Computed values

CeNa2RbBr6 in R3 / hybrid DFT (HSE06) / largest unsigned sphere-projected magnetic moment among cerium sites: 0.99 Bohr magnetons
Ca4In3 in R-3m / DFT (r2SCAN) / resistivity–mean free path product along the worst axis: 45.3 ×10⁻¹⁶ Ω m²